Task: estimate the DFT (PBEsol) result for Mg2Y2Pd8Sn3Pb [Cm, No. 8].
Answer: unit-cell volume 573.4 Å³ and number of atoms in the cell 32

Q: What does DFT (PBEsol) give for rutile-type RhO2?
A: The unit-cell volume (6 atoms) is 61.83 Å³.

Task: estimate the DFT (PBEsol) result for Cd4Sn3Pb [I-42m].
Answer: unit-cell volume 411.9 Å³ and number of formula units Z 2

Q: What does DFT (PBEsol) give for SnSiO4 [P21, No. 4]?
A: The unit-cell volume (12 atoms) is 176.3 Å³ and the volume per atom is 14.69 Å³.

Task: estimate the DFT (r2SCAN) result for In2Al2AsP3 [Pc, No. 7].
Answer: unit-cell volume (16 atoms) 376.3 Å³

Task: estimate the r2SCAN+U result for Na3Cr3TiO8 [R-3m].
Answer: unit-cell volume (hexagonal axes, 45 atoms) 492.3 Å³

Q: What does PET-MAD-S 1.6+D3(BJ) (machine-learned potential) give for Be2Zn3S5 [R3m]?
A: The unit-cell volume (hexagonal axes) is 517.1 Å³, the number of formula units Z is 3 and the volume per atom is 17.24 Å³.

Task: estimate the DFT (r2SCAN) result for KNa3(SeO3)2 [P-3, No. 147].
Answer: unit-cell volume (12 atoms) 188.3 Å³ and volume per atom 15.69 Å³

Task: estimate the DFT (r2SCAN) result for TiNi2Rh [P4/mmm, No. 123].
Answer: unit-cell volume (Z = 1) 49.32 Å³

Task: estimate the optB86b-vdW result for CsLiSO4 [Pnma, No. 62].
Answer: unit-cell volume 448.8 Å³ and number of formula units Z 4

Q: What does DFT (PBEsol) give for Sc2NiIn [P4/mmm]?
A: The unit-cell volume is 73.75 Å³, the number of atoms in the cell is 4 and the volume per atom is 18.44 Å³.

Task: estimate the DFT (r2SCAN) result for Ba2AuGa4Ge3 [P-4m2].
Answer: unit-cell volume (10 atoms) 229.0 Å³

Q: What does r2SCAN+rVV10 give for Rb2Mg5As4 [Cmcm, No. 63]?
A: The unit-cell volume is 1103 Å³ and the number of atoms in the cell is 44.

Task: estimate the DFT (r2SCAN) result for Cd3Mg4SSe6 [Cm, No. 8].
Answer: unit-cell volume (28 atoms) 749.3 Å³

Q: What does r2SCAN+rVV10 give for BaIn4 [I4/mmm, No. 139]?
A: The unit-cell volume (Z = 2) is 296.7 Å³.

Q: What does PET-OMat-S (machine-learned potential) give for Sc3Ag3VTe8 [R-3m]?
A: The unit-cell volume (hexagonal axes) is 1258 Å³ and the number of atoms in the cell is 45.

Q: What does r2SCAN+D4 give for C2N2S2 [P21212, No. 18]?
A: The unit-cell volume is 245.0 Å³ and the number of atoms in the cell is 12.

Q: What does DFT (r2SCAN) give for L21 Co2VAl?
A: The unit-cell volume is 186.7 Å³, the number of atoms in the cell is 16 and the volume per atom is 11.67 Å³.

Q: What does r2SCAN+rVV10 give for Mg8InBi6 [R-3]?
A: The unit-cell volume (hexagonal axes) is 1271 Å³ and the number of atoms in the cell is 45.

Task: estimate the DFT (r2SCAN) result for Cs3MgZn2F9 [P-3m1, No. 164].
Answer: unit-cell volume (15 atoms) 223.7 Å³

Q: What does r2SCAN+U+rVV10 give for MnO [P63/mmc]?
A: The unit-cell volume (12 atoms) is 130.6 Å³.

Q: What does DFT (PBEsol) give for BaCa2Cu2Ga2 [R-3m, No. 166]?
A: The unit-cell volume (hexagonal axes, Z = 3) is 542.5 Å³ and the volume per atom is 25.83 Å³.

Q: What does PET-MAD-S 1.6 (machine-learned potential) give for Sn4SSe2Te [I-4m2]?
A: The unit-cell volume is 450.9 Å³ and the number of formula units Z is 2.

Task: estimate the DFT (r2SCAN) result for Pb5HgSe4Te2 [P-6m2].
Answer: unit-cell volume 446.7 Å³, number of formula units Z 1 and volume per atom 37.23 Å³

Q: What does MACE-MPA-0 (machine-learned potential) give for Mn3Ga [Pmm2]?
A: The unit-cell volume is 49.19 Å³ and the number of atoms in the cell is 4.

Task: estimate the PET-OMAD-S (machine-learned potential) result for Y3AgZn2 [P4/mmm, No. 123].
Answer: unit-cell volume (Z = 1) 133.3 Å³ and volume per atom 22.22 Å³

Q: What does DFT-LDA give for SnBi [I-4m2, No. 119]?
A: The unit-cell volume (Z = 2) is 117.2 Å³.

Q: What does DFT (r2SCAN) give for Sr5VSb4 [R3, No. 146]?
A: The unit-cell volume (hexagonal axes) is 3009 Å³ and the number of formula units Z is 9.

Q: What does DFT (r2SCAN) give for Mo2NiPt [Pmmn]?
A: The unit-cell volume (8 atoms) is 112.5 Å³.

Q: What does AM05 give for V2In [I4/mmm, No. 139]?
A: The unit-cell volume is 93.15 Å³ and the number of atoms in the cell is 6.

Task: estimate the DFT-LDA result for RhCo [Pmmn, No. 59].
Answer: unit-cell volume 47.26 Å³ and number of atoms in the cell 4

Q: What does SevenNet-0 (machine-learned potential) give for Ti6N2O [P-31m, No. 162]?
A: The unit-cell volume (Z = 1) is 110.3 Å³.